Simulation summary

PBEsol+DMFT predicts that the (11-20) surface of Co3Zn (R-3m) (3.8 Å film) has an electronic specific heat coefficient of 97.76 mJ/(mol K²). PBEsol+DMFT predicts that RhAl8 (I4/mmm) has an electronic specific heat coefficient of 11.115 mJ/(mol K²). PBEsol+DMFT gives the rhodium metal(0001) surface (Rh) (R-3m) (film thickness 4.4 Å) an electronic specific heat coefficient of 5.809 mJ/(mol K²). PBEsol+DMFT gives the (100) surface of TaCo4Ga3 (I4/mmm) (4.1 Å film) an electronic specific heat coefficient of 27.600 mJ/(mol K²). PBEsol+DMFT predicts that the TiMoSi(001) surface (Pnma) (film thickness 12.0 Å) has an electronic specific heat coefficient of 6.321 mJ/(mol K²). PBEsol+DMFT gives VTaC2 (R-3m) an electronic specific heat coefficient of 4.392 mJ/(mol K²). PBEsol+DMFT predicts that Pt4NiCu5 (C2/m) has an electronic specific heat coefficient of 29.27 mJ/(mol K²). PBEsol+DMFT predicts that Ti2FeCo2 (Immm) has an electronic specific heat coefficient of 36.155 mJ/(mol K²). PBEsol+DMFT gives ScNb3 (P63/mmc) an electronic specific heat coefficient of 15.388 mJ/(mol K²). PBEsol+DMFT predicts that ZrVAs (I4/mmm) has an electronic specific heat coefficient of 5.958 mJ/(mol K²). PBEsol+DMFT gives WMo2O8 (P-3m1) an electronic specific heat coefficient of 7.84 mJ/(mol K²). PBEsol+DMFT predicts that BaCo2B2 (I4/mmm) has an electronic specific heat coefficient of 4.620 mJ/(mol K²). PBEsol+DMFT predicts that Ti2PdAl3 (R-3m) has an electronic specific heat coefficient of 24.258 mJ/(mol K²). PBEsol+DMFT gives NbHfAl (Imma) an electronic specific heat coefficient of 6.870 mJ/(mol K²). PBEsol+DMFT predicts that CrCo3Ni (Cm) has an electronic specific heat coefficient of 59.20 mJ/(mol K²). PBEsol+DMFT gives MoZrTa2Si2 (Fmm2) an electronic specific heat coefficient of 7.650 mJ/(mol K²). PBEsol+DMFT predicts that V2MoO6 (P42/mnm) has an electronic specific heat coefficient of 25.641 mJ/(mol K²). PBEsol+DMFT predicts that HfNb2 (P-62m) has an electronic specific heat coefficient of 11.709 mJ/(mol K²). PBEsol+DMFT gives Fe4CoBi4 (I4/m) an electronic specific heat coefficient of 222.12 mJ/(mol K²). PBEsol+DMFT gives Zr2Nb2CN3 (Cmmm) an electronic specific heat coefficient of 7.664 mJ/(mol K²). PBEsol+DMFT predicts that CMo2 (P-3m1) (+0.75% (10-10) biaxial strain) has an electronic specific heat coefficient of 3.663 mJ/(mol K²). When unstrained CMo2 (alpha-CMo2, orthorhombic, Pbcn) is measured, the Sommerfeld coefficient is 6.81 mJ/(mol K²) (polycrystal, nominal composition Mo0.65C0.35, calorimetry). PBEsol+DMFT predicts that FeAl2B2 (P4/mbm) has an electronic specific heat coefficient of 6.280 mJ/(mol K²). PBEsol+DMFT predicts that NiGa2Se4 (I-4) has an electronic specific heat coefficient of 32.389 mJ/(mol K²). PBEsol+DMFT gives Pd2Pt2NiCu3 (P4mm) (1/1 SL) an electronic specific heat coefficient of 36.608 mJ/(mol K²).